Nd-Rh-Pb compound Nd2Rh3Pb5 [#36] by r²SCAN, with independent particles → film's extinction coefficient k at 365 nm 2.63, film's refractive index n at 365 nm 2.64
Ni by r²SCAN, with independent particles → film's extinction coefficient k at 365 nm 3.03, film's refractive index n at 365 nm 1.35